Simulation summary

Calculations on Pd4CuAl5 in P4/mmm with r²SCAN yield a bare Drude plasma energy of 6.83 eV, an unscreened plasma energy (minimum over polarisation directions) of 5.70 eV, a lowest plasmon frequency of 17.84 eV, a LSPR quality factor −ε′/ε″ (λ = 633 nm) of 1.2, a solar absorptance at zero transmittance of 30 % and a T_lum (film thickness 10 nm) of 50 %.
Calculations on LaCu3Ti4O12 in #204 with r2SCAN+U yield a bare Drude plasma energy of 1.41 eV, a lowest plasmon frequency of 0.54 eV, an interband absorption onset energy of 0.82 eV, a transparency window width above the plasmon energy of 0.28 eV, a solar absorptance at zero transmittance of 81 % and a T_lum (film thickness 10 nm) of 84 %.
Calculations on La2Mg3Zn2 in C2/m with r²SCAN yield a bare Drude plasma energy of 3.01 eV, an unscreened plasma energy (minimum over polarisation directions) of 2.76 eV, a lowest plasmon frequency of 11.19 eV, a LSPR quality factor −ε′/ε″ (λ = 633 nm) of 0.41, a solar absorptance at zero transmittance of 35 % and a T_lum (film thickness 10 nm) of 22 %.
Calculations on La2Rh4Ga3Ge in #115 with r²SCAN yield a bare Drude plasma energy of 3.57 eV, an unscreened plasma energy (minimum over polarisation directions) of 2.33 eV, a lowest plasmon frequency of 12.80 eV, a LSPR quality factor −ε′/ε″ (λ = 633 nm) of 0.04, a solar absorptance at zero transmittance of 41 % and a T_lum (film thickness 10 nm) of 26 %.
With r²SCAN, we obtain for LaCu3Si in I4mm a bare Drude plasma energy of 4.55 eV, an unscreened plasma energy (minimum over polarisation directions) of 4.39 eV, a lowest plasmon frequency of 13.51 eV, a LSPR quality factor −ε′/ε″ (λ = 633 nm) of 0.50, a solar absorptance at zero transmittance of 40 % and a T_lum (film thickness 10 nm) of 31 %.
Calculations on HfCuGaGe in #129 with r²SCAN yield a bare Drude plasma energy of 5.62 eV, an unscreened plasma energy (minimum over polarisation directions) of 5.26 eV, a lowest plasmon frequency of 17.33 eV, a LSPR quality factor −ε′/ε″ (λ = 633 nm) of 0.27, a solar absorptance at zero transmittance of 39 % and a T_lum (film thickness 10 nm) of 34 %.
With r²SCAN, we obtain for LaNiRh2Ga4 in #166 a bare Drude plasma energy of 4.48 eV, an unscreened plasma energy (minimum over polarisation directions) of 2.67 eV, a lowest plasmon frequency of 14.19 eV, a LSPR quality factor −ε′/ε″ (λ = 633 nm) of 0.18, a solar absorptance at zero transmittance of 42 % and a T_lum (film thickness 10 nm) of 32 %.
Calculations on BaAuAl2 in #160 with r²SCAN yield a bare Drude plasma energy of 4.04 eV, an unscreened plasma energy (minimum over polarisation directions) of 3.12 eV, a lowest plasmon frequency of 9.42 eV, a LSPR quality factor −ε′/ε″ (λ = 633 nm) of 0.05, a solar absorptance at zero transmittance of 47 % and a T_lum (film thickness 10 nm) of 39 %.
With r²SCAN, we obtain for PtAgBi in #216 a bare Drude plasma energy of 6.16 eV, a lowest plasmon frequency of 11.47 eV, a LSPR quality factor −ε′/ε″ (λ = 633 nm) of 0.35, a solar absorptance at zero transmittance of 39 %, a T_lum (film thickness 10 nm) of 40 % and a mean imaginary part of the interband dielectric function from 800 to 2500 nm of 22.
Calculations on Ag2Au3Al2 in C2/m with r²SCAN yield a bare Drude plasma energy of 6.68 eV, an unscreened plasma energy (minimum over polarisation directions) of 6.06 eV, a LSPR quality factor −ε′/ε″ (λ = 633 nm) of 0.36, a solar absorptance at zero transmittance of 28 %, a T_lum (film thickness 10 nm) of 21 % and an energy width ΔE of the hyperbolic window of 0.00 eV.
Calculations on ordered In0.25Ga0.75 in #194 with r²SCAN yield a bare Drude plasma energy of 10.30 eV, an unscreened plasma energy (minimum over polarisation directions) of 9.50 eV, a lowest plasmon frequency of 12.70 eV, a LSPR quality factor −ε′/ε″ (λ = 633 nm) of 3.6, a solar absorptance at zero transmittance of 7 % and a T_lum (film thickness 10 nm) of 10 %.
Calculations on IrGe4 in Ccce with r²SCAN yield a bare Drude plasma energy of 4.13 eV, an unscreened plasma energy (minimum over polarisation directions) of 2.93 eV, a solar absorptance at zero transmittance of 44 %, a T_lum (film thickness 10 nm) of 20 % and a mean imaginary part of the interband dielectric function from 800 to 2500 nm of 26.
Calculations on MnPd6Pt in #225 with r²SCAN yield a bare Drude plasma energy of 5.85 eV, a lowest plasmon frequency of 7.99 eV, a LSPR quality factor −ε′/ε″ (λ = 633 nm) of 0.86, a solar absorptance at zero transmittance of 27 %, a T_lum (film thickness 10 nm) of 27 % and a mean imaginary part of the interband dielectric function from 800 to 2500 nm of 43.
With r2SCAN+rVV10, we obtain for Ba2MgIn2Bi4 in #12 a bare Drude plasma energy of 3.52 eV, an unscreened plasma energy (minimum over polarisation directions) of 1.10 eV, a lowest plasmon frequency of 10.89 eV, a solar absorptance at zero transmittance of 51 %, a T_lum (film thickness 10 nm) of 23 % and an energy width ΔE of the hyperbolic window of 0.61 eV.
Calculations on Ba3Ni7Al2 in #166 with r²SCAN yield a bare Drude plasma energy of 2.78 eV, a lowest plasmon frequency of 10.15 eV, a LSPR quality factor −ε′/ε″ (λ = 633 nm) of 0.39, a solar absorptance at zero transmittance of 40 %, a T_lum (film thickness 10 nm) of 34 % and an energy width ΔE of the hyperbolic window of 0.00 eV.
With r²SCAN, we obtain for TiPd6Zn5 in P2/m a bare Drude plasma energy of 3.66 eV, an unscreened plasma energy (minimum over polarisation directions) of 2.86 eV, a lowest plasmon frequency of 11.29 eV, a LSPR quality factor −ε′/ε″ (λ = 633 nm) of 0.14, a solar absorptance at zero transmittance of 39 % and a T_lum (film thickness 10 nm) of 20 %.